| crystal | symmetry | system | functional | result |
|---|---|---|---|---|
| Al2O3 | C2/m, monoclinic | mobile holes (h⁺) | HSE06+SOC | highest power factor over relaxation time (300 K) 12 ×10¹⁰ W/(m K² s); highest power factor over relaxation time (600 K) 22 ×10¹⁰ W/(m K² s); highest power factor over relaxation time (900 K) 28 ×10¹⁰ W/(m K² s) |
| RbNaMgCl4 | I4mm, tetragonal | - | GGA-PBEsol | hole mass (harmonic mean over directions) 2.127 m_e |